Computed values

monoclinic C21H15ClO in Cc
functional: r2SCAN+rVV10
dNN(C–H): 1.08 angstrom
dNN(C–O): 1.23 angstrom
nearest-neighbour C–C distance: 1.35 angstrom
dNN(C–Cl): 1.74 angstrom

monoclinic Mo2V9 in C2/m
functional: DFT (r2SCAN)
dNN(V–Mo): 2.52 angstrom
nearest-neighbour V–V distance: 2.55 angstrom